Crystal	Space group	Method	Volume of the unit cell [Å³]	Number of formula units Z	Volume per atom [Å³]
Sr2GaTaO6	I4/m	r2SCAN	245.2	2	12.26